DFT results

Task: estimate the HSE06+D3 result for C8H26Al2N4 (P-1) (at 4.5 GPa).
Answer: longest H–X distance (X = first-shell neighbor) 1.572 Å and volumetric strain -19.38 %